## NaCr3Fe2O8 in R-3m
PBE+U results
remark: another spin order may be lower
magnetic moment: 0.99 μB/formula unit

## BaB2O4 in Aea2
r2SCAN+rVV10 results
net magnetic moment: 0.00 μB/formula unit

## Zn2InMn3O8 in R-3m
DFT (r2SCAN) results
remark: another spin order may be lower
net moment: 11.98 μB per formula unit

## Cu6Fe2GeS8 in P-4m2
DFT (r2SCAN) results
remark: not the ground state
magnetic moment: 7.14 μB/formula unit